Calculated properties

Li2B4O7 (I4_1cd, No. 110) by r2SCAN, quasi-harmonic to first order, at constant pressure, with the electrons' part, if any → heat capacity at constant pressure at 300 K (r2SCAN) 173 J/(mol K); vs lab value: heat capacity 182.29 J/(mol K) (298.15 K)
Ir2BeSi (Fm-3m) by a learned potential, harmonic, at constant volume, on a structure that the potential relaxed and DFT didn't → harmonic heat capacity at 298 K by a learned potential 86.8 J/(mol K)
beta1-NiZn by PET-OMAD-S (machine-learned potential) → wavenumber of the lowest-lying optical phonon at the Brillouin zone centre (negative if imaginary) 219.8 cm^-1, coefficient of linear expansion at 300 K averaged over the three principal axes 11.57 10⁻⁶/K, Grüneisen parameter at 300 K 1.657, heat capacity Cp at 300 K 47.36 J/(mol K), entropy at 298.15 K 60.12 J/(mol K)
Li4Zn4AsP3 (P-43m, No. 215) by DFT-PBEsol → coefficient of linear expansion at 300 K averaged over the three principal axes 15.21 10⁻⁶/K, Grüneisen parameter at 300 K 1.334, heat capacity Cp at 300 K 267.7 J/(mol K), entropy at 298.15 K 309.6 J/(mol K), double refraction (ne − no) 0.000
CoS2 (Pnnm), double counting: fixed, kelvin: 600 by PBEsol+DMFT at 600 K with a fixed double counting → magnetic-ion share of the DMFT DOS at the gap edge where that share is smaller (0 if gapless or if a wide band sets the gap) 0.0 %, electronic heat capacity coefficient by DMFT 23.7 mJ/(mol K²); vs lab value: CoS2 (Pa-3): Sommerfeld coefficient 21.6 mJ/(mol K²) (single crystal)
Sc2Ta4O2Se11 (P-1, No. 2) by r2SCAN+rVV10, harmonic, at constant volume → harmonic vibrational heat capacity at 298 K calculated with r2SCAN 437 J/(mol K)
Zr2TaCN2 (R3m, No. 160) by PBEsol, quasi-harmonic to first order, at constant pressure → constant-pressure heat capacity at 300 K calculated with PBEsol 116.4 J/(mol K)
NiRh3Al4 (Im-3m, No. 229) by PET-OMAD-S (machine-learned potential) → coefficient of linear expansion at 300 K averaged over the three principal axes 10.50 10⁻⁶/K, Grüneisen parameter at 300 K 1.993, heat capacity Cp at 300 K 182.32 J/(mol K), entropy at 298.15 K 207.36 J/(mol K)
PtSe2 (Fd-3m) by PBEsol, harmonic → ratio of upper to lower edge frequency of the lowest phonon band gap (PBEsol, 1 if no gap) 1.04, ZPE (PBEsol) 30.4 meV per atom, vibrational entropy at 298 K (PBEsol) 103.2 J/(mol K)
Pd2HgIn (P4/mmm, No. 123) by PBEsol, harmonic → ratio of upper to lower edge frequency of the lowest phonon band gap (PBEsol, 1 if no gap) 1, ZPE (PBEsol) 19.4 meV per atom, vibrational entropy at 298 K (PBEsol) 180.0 J/(mol K), PBEsol harmonic phonon heat capacity CV at 298 K 97.2 J/(mol K)
CsPaSe3 (Pm-3m, No. 221), element: Cs by PBEsol, harmonic → ratio of upper to lower edge frequency of the lowest phonon band gap (PBEsol, 1 if no gap) 1.04, ZPE (PBEsol) 17.9 meV per atom, vibrational entropy at 298 K (PBEsol) 245.0 J/(mol K), PBEsol phonon frequency of the octahedral tilting mode (imaginary shown as negative) 27 cm^-1, phonon band centre of the Cs sublattice (DFT-PBEsol) 49 cm^-1, average force constant of the Cs atoms from DFT-PBEsol 20 N/m
MgHfH4 (R-3m, No. 166) by PBEsol, quasi-harmonic to first order, at constant pressure → constant-pressure heat capacity at 300 K calculated with PBEsol 66.6 J/(mol K)